First-principles data

Within LDA, Ga₅In₂As₇ (R3m, rhombohedral) is found to have a unit cell volume (hexagonal axes) of 997.5 Å³ and a number of formula units Z of 3.
Within PBEsol, Ta₂SrBa₃O₉ (P3̄m1, trigonal) is found to have a cell volume V of 231.7 Å³ and a number of formula units Z of 1.
MgCd3Sb8Si2Br16 (P3m1) was studied in rev-vdW-DF2, where its conventional cell volume equals 993.9 Å³ and its number of atoms in the cell equals 30.
SnPb2Ge8Si3 (Cm) was studied in PBE, where its unit cell volume equals 732.0 Å³ and its number of formula units Z equals 2.
RhCaSiN (P4/nmm, tetragonal) was studied in LDA, where its cell volume V (Z = 2) equals 119.9 Å³ and its volume per atom equals 14.99 Å³.
Within HSE12s, Mn₂EuP₂ (P3̄m1, trigonal) (remark: doubtful) is found to have a volume of the conventional unit cell of 113.2 Å³, a number of formula units Z of 1 and a volume per atom of 22.64 Å³.
Ru₂ZrEr (Fm3̄m, cubic) was studied in r2SCAN, where its volume of the conventional unit cell equals 286.9 Å³, its number of atoms in the cell equals 16 and its volume per atom equals 17.93 Å³.
Cu2Be2O5 (C2) was studied in r2SCAN, where its conventional cell volume (Z = 12) equals 932.0 Å³ and its volume per atom equals 8.630 Å³.
Within PET-OMAD-S (machine-learned potential), NbTaTi₂C₄ (Pmmm, orthorhombic) is found to have a cell volume V of 83.73 Å³ and a number of atoms in the cell of 8.
Within PBE+U, CrMnF₅ (C2/c, monoclinic) is found to have a unit-cell volume of 382.2 Å³ and a number of atoms in the cell of 28.
PtSrAs (I4₁md, tetragonal) was studied in PET-MAD-S 1.6 (machine-learned potential), where its unit cell volume equals 280.6 Å³, its number of atoms in the cell equals 12 and its volume per atom equals 23.39 Å³.
TeSe₂ (P4₃2₁2, tetragonal) was studied in PET-MAD-S 1.6 (machine-learned potential), where its cell volume V (Z = 4) equals 372.8 Å³ and its volume per atom equals 31.07 Å³.
Within EAM (force field), Ni₆Pd₄Co₃Fe (Pm, monoclinic) is found to have a unit cell volume (Z = 1) of 172.8 Å³.
Within PBE, PdLa₂Te₃ (P3m1, trigonal) is found to have a unit cell volume of 223.1 Å³ and a number of atoms in the cell of 6.
PbGe₅Si₂ (P3m1, trigonal) was studied in PBEsol, where its unit-cell volume equals 191.2 Å³ and its number of atoms in the cell equals 8.
Within r2SCAN, B₃AsS₆ (R3, rhombohedral) is found to have a volume of the conventional unit cell (hexagonal axes) of 856.8 Å³ and a number of formula units Z of 3.